Calculated properties

Calculations on Zr3Co8Al in P3m1 with r2SCAN yield a density of 7.89 g/cm³.